Simulation summary

When cubic barium fluoride [Fm-3m, no. 225] is calculated with DFT (r2SCAN), the isochoric specific heat at 298 K is 0.397 J/(g K).

We ran r2SCAN+SOC on tetradymite-type Bi2Te2Se (remark: The undoped crystal's own electrons and holes change the coefficient by 10 μV/K or more up to 10¹⁸ per cm³ at 300 K, up to 10¹⁹ at 600 K and up to 10²⁰ at 900 K, and the second set's often at heavier doping and lower temperature too. Those values, of which some even have their sign reversed, hang on the gap, and on giving electrons and holes the same relaxation time. r2SCAN usually makes a gap too narrow. HSE06 gives these bands a gap of 0.27 eV) and found that its undoped conductivity over relaxation time (300 K) is 0.051 ×10¹⁸ per Ω m s, its undoped conductivity over relaxation time (600 K) is 1.0 ×10¹⁸ per Ω m s and its undoped conductivity over relaxation time (900 K) is 3.4 ×10¹⁸ per Ω m s.

When Be4FeSi [F-43m, no. 216] is calculated with LAK, the calculated band gap is 0.87 eV.

We ran HSE06+BSE on Al2Ti2O7 [C2/c, no. 15] (under an applied pressure of 6 GPa) and found that its binding energy of the lowest direct exciton is 1.526 eV, its energy of the lowest bright exciton is 3.987 eV and its refractive index at 589 nm with excitons is 2.056.

We ran r2SCAN+rVV10 on Y2BiO2(001) on top of AgAuF4(100) (remark: this method failed a lab check: work of separation) and found that its work of separation is 5.49 J/m².

When Mg2Pd3Zn4 [C2/m] is calculated with DFT (r2SCAN), the volume is 14.8 Å³/atom.

We ran DFT (r2SCAN) on Ca2Au3As [Fmmm, no. 69] and found that its formation energy is -0.84 eV/atom.

We ran hybrid DFT (HSE06) on Rb3Sc(OH)6 [R-3c, no. 167] and found that its calculated band gap is 5.49 eV.

We ran r2SCAN+U on YMn2PaO8 [C2, no. 5] and found that its electron mass (at 13° from the normal to the ab plane) is 1.0 m_e, its electron mass (at 13° from a) is 1.9 m_e and its electron mass (along b) is 4.4 m_e.

We ran r2SCAN+rVV10 on a configurationally random alloy of CuGaSe0.208Te1.792 [I-42d, no. 122] and found that its volume is 26.3 Å³/atom.

When Y4PSe3 [Cmmm, no. 65] is calculated with DFT (r2SCAN), the absorption of a small sphere in water (400 to 700 nm) is 29 μm²/μm³ and the absorption of a small sphere in water (700 to 1350 nm) is 12 μm²/μm³.

We ran HSE06+BSE on Al2Te2ClBr [Cm] and found that its binding energy of the lowest direct exciton is 0.986 eV.

We ran DFT (PBEsol) on ilmenite cadmium metastannate ([11-20] axis strained by +1.5%, remaining dimensions unchanged) (remark: doubtful) and found that its mean electronic relative permittivity is 5.098 and its long-wavelength refractive index (mean over directions) is 2.258.

We ran PET-OMat-S (machine-learned potential) on Ag4Zn4Al3GaTe12 [P1, no. 1] and found that its transverse speed of sound in a polycrystal is 1.787 km/s and its elastic Debye temperature is 189.8 K.

We ran DFT (PBEsol) on Pt on the Fe site (PtFe) in MnFeIrAl [R3m, no. 160] (1 out of 8) (remark: doubtful) and found that its substitution energy is -0.59 eV.

We ran CHGNet 0.3.0 (machine-learned potential) on Sn5GeSi3C3 [Cm] (+1% biaxial strain in the (010) plane) and found that its lowest optical phonon at the zone centre (negative if imaginary) is 23.75 cm⁻¹.